* Cu₅S₄ (space group I-42m, no. 121): r2SCAN+rVV10 total spin moment per formula unit 0.00 μB
* europium thioaluminate (EuAl₂S₄) (space group Cccm, no. 66): r2SCAN meta-GGA (remark: the magnetic order is undecided) total spin moment per formula unit 7.0 μB